{"formula": "hexagonal La3NiAlS7", "sg": "P6_3", "xc": "HSE06", "high-frequency dielectric constant ε_∞": 6.13, "optical refractive index": 2.48, "birefringence Δn": 0.018, "electronic zero-frequency reflectivity R(0)": 0.180, "α_el [Å³ per formula unit]": 41.1}
{"formula": "Si13As9", "sg": "P2/m", "case": "(001) surface", "xc": "r²SCAN", "remark": "perhaps lowered by a distortion", "surface formation energy [J m-2]": 0.3}
{"formula": "Cs2AgAlAs2", "sg": "P42/m", "xc": "r2SCAN+rVV10", "V/N [Å³ per atom]": 32}
{"formula": "orthorhombic Ca5ScIn6", "sg": "Immm", "xc": "r²SCAN", "average Bader volume per Ca atom [Å3]": 15.5, "average Bader volume per Sc atom [Å3]": 14.3, "average Bader volume per In atom [Å3]": 39.0}
{"formula": "La2CuSbS5", "sg": "Ima2", "case": "electrons", "xc": "r2SCAN + spin-orbit coupling", "thermoelectric power (TEP) at 600 K with doping of 1e+18 per cubic centimetre [μV/K]": -672, "thermoelectric power (TEP) at 600 K with doping of 1e+19 per cubic centimetre [μV/K]": -474, "thermoelectric power (TEP) at 600 K with doping of 1e+20 per cubic centimetre [μV/K]": -277, "thermoelectric power (TEP) at 600 K with doping of 1e+21 per cubic centimetre [μV/K]": -88}
{"formula": "rutile NiF2", "sg": "P42/mnm", "xc": "vdW-DF3-opt2", "remark": "in its own antiferromagnetic order", "total magnetic moment per atom [μ_B/atom]": 0.0}
{"formula": "triclinic C13H8CuN4O6", "sg": "P-1", "xc": "r2SCAN+rVV10", "hole effective density of states (Nv) at room temperature [per cm³]": 8e+20, "splitting between the top valence band and the next same-spin band [eV]": 0.00, "energy spacing ΔE between the α- and β-spin valence-band tops [eV]": 0.00}
{"formula": "rhombohedral SrRhF6", "sg": "R-3", "xc": "r2SCAN shifted to the HSE06 gap", "ordinary index n_o at 589 nm (E ⊥ c)": 1.87, "real part of the refractive index for E ∥ c at 589 nm": 1.89}
{"formula": "Na2Li2CoTeO6", "sg": "C2", "xc": "r2SCAN+U", "hole mass along the a-axis [mₑ]": 3.8, "m_h* along b [mₑ]": 4.5}
{"formula": "C10H4Cl5NO2S", "sg": "P-1", "case": "-2% uniaxial strain along [001]", "xc": "r2SCAN+rVV10", "electron band mass [mₑ]": 4.28}
{"formula": "orthorhombic Fe4Co4PtNi", "sg": "Amm2", "xc": "PBEsol+SOC", "total magnetic moment per atom [μ_B/atom]": 1.7}
{"formula": "sarcopside-type nickel phosphate", "case": "neutral V_Ni, Wyckoff 2a, (x, y, z) = (0, 0, 0), Ni-rich chemical potentials", "xc": "r2SCAN+U", "ΔM_net [μB]": -4}
{"formula": "tetragonal Mg3Ag2Al", "sg": "P4/mmm", "xc": "r²SCAN", "hyperbolic window width [eV]": 0.00, "average imaginary part of the interband relative permittivity (800–2500 nm)": 49}
{"formula": "(10-10) trigonal RhNi2Te6 surface", "sg": "P-31m", "case": "slab thickness = 17.5 Å", "xc": "HSE06", "workfunction [eV]": 5.2}
{"formula": "monoclinic Pd5P2", "sg": "C2/c", "xc": "r²SCAN", "optical reflectivity R at 450 nm [%]": 41, "optical reflectivity R at 550 nm [%]": 51, "optical reflectivity R at 633 nm [%]": 55, "optical reflectivity R at 650 nm [%]": 55}
{"formula": "Na2TlFeO4", "sg": "P2/m", "xc": "r2SCAN+U", "splitting between the top valence band and the next same-spin band [eV]": 0.02}
{"formula": "triclinic C18H10Cl2N2O", "sg": "P-1", "xc": "r2SCAN+rVV10", "N 2p orbital occupancy per atom": 3.5, "nitrogen 2p band centre (filled states only, valence band top at zero) [eV]": -3.17, "Cl 3p orbital occupancy per atom": 5.0, "chlorine 3p band centre (filled states only, valence band top at zero) [eV]": -2.95}
{"formula": "tetragonal PbZn4S3Se2", "sg": "I4mm", "xc": "GGA-PBEsol", "V/N [Å³ per atom]": 20}
{"formula": "BaAuZn2Ga", "sg": "I4mm", "xc": "r²SCAN", "ω_p [eV]": 4.10, "v_F,rms [×10⁵ m/s]": 5.02, "ρ_0 × λ [×10⁻¹⁶ Ω m²]": 19.5, "ħω_p,min [eV]": 4.01, "largest principal plasma frequency [eV]": 4.29, "ρλ product along the best axis [×10⁻¹⁶ Ω m²]": 17.9}
{"formula": "TiSiC2", "sg": "R3m", "xc": "r²SCAN", "V/N [Å³ per atom]": 12}
{"formula": "tetragonal La3Mn2N3P2", "sg": "I4/mmm", "xc": "HSE06", "total magnetic moment per atom [μ_B/atom]": 0.4}
{"formula": "Al4B6O15", "sg": "R3", "case": "holes", "xc": "r2SCAN + spin-orbit coupling", "maximum power factor per unit relaxation time (PF/τ) at room temperature [×10¹⁰ W/(m K² s)]": 11, "maximum power factor per unit relaxation time (PF/τ) at 600 K [×10¹⁰ W/(m K² s)]": 15, "maximum power factor per unit relaxation time (PF/τ) at 900 K [×10¹⁰ W/(m K² s)]": 15}
{"formula": "Sr5Ti2N6", "sg": "P-1", "xc": "r2SCAN shifted to the HSE06 gap", "calculated absorption threshold measured from the band-gap energy [eV]": 0.54, "optical absorption edge at 10 μm⁻¹ (direct transitions only) [eV]": 3.38, "direct contribution to the absorption coefficient at 589 nm [per μm]": 0.00, "limiting efficiency of a 0.5-micrometre-thick solar cell based on the direct absorption spectrum [%]": 4.7}
{"formula": "SnZnS2", "sg": "Cm", "case": "sheet, 3 layers", "xc": "r2SCAN+D3(BJ)-ATM+SOC", "energy of cleavage [J m-2]": 0.4}
{"formula": "cubic SrCu7O12", "sg": "Im-3", "xc": "HSE06", "calculated band gap [eV]": 0.0}
{"formula": "Zn2GaPN4", "sg": "I-4", "case": "N on Ga's site, in equilibrium with the phases into which the crystal would decompose", "xc": "r2SCAN with HSE06 band edges", "midgap formation energy [eV]": 8.33}
{"formula": "monoclinic ordered In1.75Ga0.25O3", "sg": "C2/c", "xc": "r²SCAN", "largest principal value of the r2SCAN BTE lattice thermal conductivity tensor at room temperature [W/m-K]": 9.63}
{"formula": "orthorhombic Y2Au5Si3", "sg": "Cmc2_1", "xc": "r²SCAN", "avg. Bader charge (Y) [e]": 1.79, "avg. Bader charge (Au) [e]": -0.90, "avg. Bader charge (Si) [e]": 0.31}
{"formula": "ThRu2Ga2", "sg": "Fddd", "xc": "r²SCAN", "V/N [Å³ per atom]": 19}
{"formula": "rhombohedral Cs2Pa3PuO12", "sg": "R-3m", "xc": "r²SCAN", "conduction-band density-of-states effective mass [mₑ]": 20, "effective density of states in the conduction band at room temperature [per cm³]": 2.3e+21, "CB1–CB2 separation within the CBM spin channel [eV]": 0.00, "hole effective mass m_h* [mₑ]": 2.8, "m_h* (DOS) [mₑ]": 2.7, "hole effective density of states (Nv) at room temperature [per cm³]": 1.1e+20}
{"formula": "cubic ordered In0.25Ga0.75Sb", "sg": "P-43m", "xc": "r2SCAN+rVV10", "bulk modulus K [GPa]": 53}
{"formula": "rock-salt scandium monosulfide", "case": "S–Sc antisite pair, charge: 0", "xc": "r²SCAN", "formation energy of a pair of neighbouring anti-site defects [eV]": 9.65}